Simulation summary

InGeTe3 (R-3, #148), iodine-on-tellurium substitution
functional: r2SCAN+rVV10 with HSE06 band edges
trap level E_t − E_v (1+/0): 1.14 eV
trap depth E_c − E_t (1+/0): 0.01 eV

Mg2Ti3O8 (P63mc), Al on Ti's site
functional: r2SCAN with HSE06 band edges
remark: further charges may be stable
trap level E_t − E_v (0/1−): 1.25 eV
trap depth E_c − E_t (0/1−): 3.14 eV

monoclinic HfO2 (P21/c), Si on Hf's site next to interstitial N
functional: HSE06
remark: the host may rearrange around Si_Hf–N_i(-3)
trap level E_t − E_v (1−/3−): 3.65 eV
trap depth E_c − E_t (1−/3−): 2.04 eV

Cd3BeTe4 (P-43m, #215), interstitial hydrogen
functional: DD-RSH-CAM
trap level E_t − E_v (1+/1−): 1.15 eV
trap depth E_c − E_t (1+/1−): 1.30 eV

TeSe2 (R-3m, #166), niobium-on-tellurium substitution
functional: DD-RSH-CAM
trap level E_t − E_v (1+/0): 0.34 eV
trap depth E_c − E_t (1+/0): 0.00 eV

delafossite AgScO2 (R-3m, #166), scandium-site vacancy
functional: HSE06
trap level E_t − E_v (2−/3−): 0.83 eV
trap depth E_c − E_t (2−/3−): 2.68 eV

α-Al2O3 (R-3c, #167), interstitial molybdenum
functional: r2SCAN with HSE06 band edges
trap level E_t − E_v (2+/1+): 5.22 eV
trap depth E_c − E_t (2+/1+): 2.87 eV
trap level E_t − E_v (1+/0): 6.08 eV
trap depth E_c − E_t (1+/0): 2.02 eV
trap level E_t − E_v (0/2−): 7.52 eV

zinc-blende SiGe, pair made of a germanium-site vacancy and a phosphorus-on-germanium substitution, ordered alloy
functional: HSE06
remark: P_Ge–v_Ge(+1) can rearrange into a lower defect; P_Ge–v_Ge(0) can rearrange into a lower defect; P_Ge–v_Ge can rearrange into a lower defect
trap level E_t − E_v (1+/0): 0.14 eV
trap depth E_c − E_t (1+/0): 0.96 eV

BaSm2PtO5 (P4/mbm), O vacancy, site 2b at 0 0 0.5
functional: r2SCAN with HSE06 band edges
remark: further charges may be stable; 4f levels left out
trap level E_t − E_v (2+/0): 1.76 eV
trap depth E_c − E_t (2+/0): 2.14 eV

Ag2MgSiTe4 (I-42m, #121), silver-site vacancy
functional: r2SCAN+rVV10 with HSE06 band edges
trap level E_t − E_v (0/1−): 0.07 eV
trap depth E_c − E_t (0/1−): 1.35 eV

SrZr4(AsO4)6 (R-3, #148), oxygen-site vacancy, on the 18f position with (x, y, z) = (0.01, 0.18, 0.09)
functional: HSE06
trap level E_t − E_v (2+/0): 2.67 eV
trap depth E_c − E_t (2+/0): 3.74 eV

4H-SiC (P63mc), Mg on Si's site next to interstitial H
functional: HSE06
trap level E_t − E_v (1+/0): 0.24 eV
trap depth E_c − E_t (1+/0): 2.90 eV
trap level E_t − E_v (0/1−): 0.65 eV
trap depth E_c − E_t (0/1−): 2.49 eV